Computed values

| compound | space group | theory | result |
|---|---|---|---|
| SnF$_3$ | R-3c | r2SCAN+rVV10 | unit cell volume (hexagonal axes) 454.1 Å³; number of atoms in the cell 24 |
| Ta4CN3 | Pmm2 | GGA-PBEsol | unit cell volume (Z = 1) 86.15 Å³ |
| SrPtBr$_6$ | R-3 | GGA-PBEsol | unit cell volume (hexagonal axes) 711.4 Å³; number of atoms in the cell 24 |
| Fe$_2$CoPdNi$_4$ | C2/m | GGA-PBE | unit cell volume 188.1 Å³; number of formula units Z 2 |
| zinc-blende HgSe | F-43m | Stillinger-Weber (force field) | unit cell volume (8 atoms) 225.2 Å³; volume per atom 28.15 Å³ |
| Pb2MgTeO6 | Fm-3m | r2SCAN+rVV10 | unit cell volume 502.4 Å³; number of atoms in the cell 40 |
| NaBe$_4$As$_3$ | R-3m | GGA-PBEsol | unit cell volume (hexagonal axes) 379.7 Å³; number of formula units Z 3; volume per atom 15.82 Å³ |
| Nb$_4$Se$_3$S$_5$ | Cm | HSE06+D3(BJ) | unit cell volume 445.4 Å³; number of formula units Z 2 |
| ErH2Cl | P-3m1, No. 164 | r2SCAN+rVV10 | unit cell volume 110.5 Å³; number of atoms in the cell 8 |
| Na$_5$Mn$_6$Sb$_4$As$_2$ | Cmm2 | r²SCAN | unit cell volume 825.9 Å³; number of formula units Z 2 |
| Zn$_4$GeSe$_5$ | I4 | PET-OMAD-S (machine-learned potential) | unit cell volume (Z = 2) 400.9 Å³; volume per atom 20.05 Å³ |
| Au$_3$AsS$_4$ | Pmn2$_1$ | r2SCAN+D4 | unit cell volume (16 atoms) 384.0 Å³ |
| HfZr$_2$Ag | Cmmm | mBEEF | unit cell volume (8 atoms) 168.1 Å³ |
| Sr2Pd | I4/mmm | GGA-PBE | unit cell volume (6 atoms) 210.6 Å³ |
| Sr$_3$Ge$_2$O$_7$ | I4/mmm | rigid-ion Morse (force field) | unit cell volume (24 atoms) 296.5 Å³ |
| In3AlN2P2 | P3m1 | GGA-PBEsol | unit cell volume (8 atoms) 149.2 Å³ |
| Pb$_2$NbO$_2$(SeO$_3$)$_2$Cl | P2$_1$ | r²SCAN | unit cell volume (28 atoms) 469.6 Å³; volume per atom 16.77 Å³ |
| Pb$_2$Zn$_2$S$_3$Se | P3m1 | PET-OMat-S (machine-learned potential) | unit cell volume 222.9 Å³; number of formula units Z 1 |
| Be2PtBr8 | C2/m | r2SCAN+rVV10 | unit cell volume (22 atoms) 586.3 Å³ |
| Al$_2$PtPd | P4/mmm | HSE12s | unit cell volume (4 atoms) 56.96 Å³ |
| strontiofluorite (SrF$_2$) | - | HSEsol | unit cell volume 188.9 Å³; number of atoms in the cell 12; volume per atom 15.74 Å³ |
| NbAuAl2 | P4/mmm | HSE | unit cell volume 64.22 Å³; number of formula units Z 1 |
| LuAcS3 | Cmcm | r2SCAN+rVV10 | unit cell volume 489.4 Å³; number of atoms in the cell 20 |
| KH3Cu2S2O10 | C2/m | SevenNet-0 (machine-learned potential) | unit cell volume 400.6 Å³; number of formula units Z 2 |
| Cs2TlRhBr6 | Fm-3m | r2SCAN+rVV10 | unit cell volume 1352 Å³; number of formula units Z 4; volume per atom 33.80 Å³ |
| SrCu$_2$O$_2$ | I4$_1$/amd | HSE | unit cell volume (Z = 4) 296.0 Å³ |
| TiTa$_2$Ir | P4$_2$/mmc | PET-OMat-S (machine-learned potential) | unit cell volume 134.5 Å³; number of formula units Z 2 |
| LaNiNH | Pmmm | r²SCAN | unit cell volume (Z = 1) 50.44 Å³ |
| L12 Mn3Ir | Pm-3m | r²SCAN | unit cell volume 55.80 Å³; number of atoms in the cell 4 |
| Pb3(B3O7)(NO3) | Pnma | vdW-DF2 | unit cell volume 1006 Å³; number of formula units Z 4 |
| 2H-GaSb | - | DFT-LDA | unit cell volume (4 atoms) 111.0 Å³ |
| Yb$_6$LuScO$_2$ | Fm-3m | MACE-MPA-0 (machine-learned potential) | unit cell volume (40 atoms) 1005 Å³ |